First-principles data

Calculations on Ti2NdBaO6 (#123) with PBE (remark: 4f moments left out) yield a total spin moment of 0.00 μB per formula unit. Calculations on B2 CoSi with r2SCAN yield a net magnetic moment per formula unit of 0.94 μB. Calculations on CsGdCdSe3 (Cmcm) with r2SCAN (remark: in its own antiferromagnetic order) yield a net moment of 0.00 μB per formula unit. With vdW-DF-cx, we obtain for BiSbBr2 (#12) a net moment per formula unit of 0.00 μB.